Calculated properties

CdZnSb₄ (space group F222, No. 22)
functional: r²SCAN+rVV10
total magnetic moment: 0.00 μB per formula unit

MnFePd₃Ni₃ (space group Pmm2, No. 25)
functional: vdW-DF
remark: another spin order may be lower
total spin moment per formula unit: 9.62 μB

AgCdSb₂O₇ (space group R3m, No. 160)
functional: r²SCAN
remark: the magnetic order is undecided
net moment: 0.50 μB/formula unit

Fe2ScVO6 (space group R3)
functional: r²SCAN+U
net moment per formula unit: 12.0 μB

Pd₃S (space group Cmcm, No. 63)
functional: r²SCAN+rVV10
magnetic moment: 0.00 μB/formula unit

SrNiPt₄Sb₃ (space group Cmcm, No. 63)
functional: r²SCAN
total spin moment: 0.00 μB/formula unit

Sr₂FeTiO₆ (space group P4/mmm, No. 123)
functional: r²SCANh
remark: the magnetic order is undecided
net magnetisation: 4.0 μB per formula unit

Fe₄SiCl₁₂F₄ (space group F4̄3m, No. 216)
functional: r²SCAN+U+rVV10
total magnetic moment per formula unit: 0.00 μB

CaCuAl₄ (space group Cmcm, No. 63)
functional: r²SCAN
net magnetic moment: 0.00 μB per formula unit

H6Si2C2O3 (space group P321)
functional: r²SCAN+rVV10
total spin moment: 0.00 μB/formula unit

ScFe₂H₄ (space group I4₁/a, No. 88)
functional: r²SCAN
magnetic moment per formula unit: 5.5 μB

CsLaO₂ (space group P6₃/mmc, No. 194)
functional: r²SCANh
net magnetic moment: 0.00 μB per formula unit

ZnSn(BO₃)₂ (space group R3̄, No. 148)
functional: HSE06
magnetic moment: 0.00 μB per formula unit

silver tetrathiophosphate (space group Pmn2₁, No. 31)
functional: r²SCAN+rVV10
magnetic moment: 0.00 μB per formula unit

Co₂AgCu₃Al₂ (space group R3m, No. 160)
functional: r²SCAN
remark: another spin order may be lower
net magnetic moment per f.u.: 2.84 μ_B

Mn₂BeB₂ (space group Immm, No. 71)
functional: r²SCAN
total spin moment: 3.81 μB per formula unit

Ti₃Ir₂CoAl₃ (space group P6̄2m, No. 189)
functional: HSE06
magnetic moment per formula unit: 0.39 μB

MnPd (space group Pm3̄m, No. 221)
functional: MS2
remark: in its own antiferromagnetic order
total spin moment: 0.00 μB per formula unit

Li2YZn2As2 (space group R-3m)
functional: r²SCAN
total magnetic moment: 0.00 μB/formula unit

BePt₃S₄ (space group P4₂/mmc, No. 131)
functional: r²SCAN
net moment per formula unit: 0.00 μB

LuScFe₂O₆ (space group P1, No. 1)
functional: PBE+U
net magnetisation: 0.00 μB per formula unit

CrMoO₄ (space group Cmmm, No. 65)
functional: r²SCAN+U
net moment per formula unit: 4.00 μB

TaCu₃ (space group Pmmn, No. 59)
functional: r²SCAN
magnetic moment: 0.00 μB/formula unit

Mn₃Zn₂Ga₂ (space group C2/m, No. 12)
functional: PBEsol
total magnetic moment: 8.02 μB/formula unit